DFT results

LiGa3As2Te2 (P-4m2)
functional: PET-OMat-S (machine-learned potential)
lowest optical-branch frequency at the BZ center (negative for an imaginary mode): 42.43 cm^-1